Simulation summary

DFT (r2SCAN) gives Hf4NiN2 (Cmcm) a states at the Fermi level per eV per atom of its element (Hf 5d) of 0.57, a states at the Fermi level per eV per atom of its element (Ni 3d) of 0.63 and a states at the Fermi level per eV per atom of its element (N 2p) of 0.092.
DFT (r2SCAN) predicts that Al1 Cu1 Pd3 (No. 63) has a states at the Fermi level per eV per atom of its element (Pd 4d) of 0.19, a states at the Fermi level per eV per atom of its element (Cu 3d) of 0.12 and a states at the Fermi level per eV per atom of its element (Al 3p) of 0.30.
DFT (r2SCAN) gives Mg2 Ru1 Sc3 (No. 123) a states at the Fermi level per eV per atom of its element (Sc 3d) of 0.54 and a states at the Fermi level per eV per atom of its element (Ru 4d) of 0.097.
DFT (r2SCAN) predicts that Mg1 Mo4 Rh5 (No. 123) has a states at the Fermi level per eV per atom of its element (Mo 4d) of 0.67 and a states at the Fermi level per eV per atom of its element (Rh 4d) of 0.38.
r2SCAN+rVV10 gives Pt1 S2 Se4 Ta2 (No. 12) a states at the Fermi level per eV per atom of its element (Pt 5d) of 0.13, a states at the Fermi level per eV per atom of its element (Ta 5d) of 0.33, a states at the Fermi level per eV per atom of its element (Se 4p) of 0.076 and a states at the Fermi level per eV per atom of its element (S 3p) of 0.058.
DFT (r2SCAN) gives Au1 La8 Zn2 (No. 12) a states at the Fermi level per eV per atom of its element (La 5d) of 0.89, a states at the Fermi level per eV per atom of its element (La 4f) of 0.098, a states at the Fermi level per eV per atom of its element (Au 5d) of 0.090 and a states at the Fermi level per eV per atom of its element (Zn 3d) of 0.016.
DFT (r2SCAN) gives Al2 N1 V3 (No. 213) a states at the Fermi level per eV per atom of its element (V 3d) of 0.68, a states at the Fermi level per eV per atom of its element (Al 3p) of 0.059 and a states at the Fermi level per eV per atom of its element (N 2p) of 0.053.
DFT (r2SCAN) gives B2 Hf1 Rh5 Sc2 (No. 127) a states at the Fermi level per eV per atom of its element (Sc 3d) of 0.13, a states at the Fermi level per eV per atom of its element (Hf 5d) of 0.18, a states at the Fermi level per eV per atom of its element (Rh 4d) of 0.20 and a states at the Fermi level per eV per atom of its element (B 2p) of 0.10.
DFT (r2SCAN) gives Co1 Pd1 Rh1 (No. 63) a states at the Fermi level per eV per atom of its element (Co 3d) of 0.63, a states at the Fermi level per eV per atom of its element (Rh 4d) of 0.64 and a states at the Fermi level per eV per atom of its element (Pd 4d) of 0.51.
DFT (r2SCAN) gives Al5 Mn1 Rh4 (No. 123) a states at the Fermi level per eV per atom of its element (Mn 3d) of 0.52, a states at the Fermi level per eV per atom of its element (Rh 4d) of 0.25 and a states at the Fermi level per eV per atom of its element (Al 3p) of 0.12.
r2SCAN+rVV10 gives In1 Sc2 Te6 Tl3 (No. 12) a states at the Fermi level per eV per atom of its element (Tl 6s) of 0.024, a states at the Fermi level per eV per atom of its element (Tl 6p) of 0.062, a states at the Fermi level per eV per atom of its element (Sc 3d) of 0.28, a states at the Fermi level per eV per atom of its element (In 5s) of 0.43, a states at the Fermi level per eV per atom of its element (In 5p) of 0.010 and a states at the Fermi level per eV per atom of its element (Te 5s) of 0.004.
r2SCAN+rVV10 gives Mn2 S1 Se3 (No. 164) a states at the Fermi level per eV per atom of its element (Mn 3d) of 0.18, a states at the Fermi level per eV per atom of its element (Se 4p) of 0.27 and a states at the Fermi level per eV per atom of its element (S 3p) of 0.22.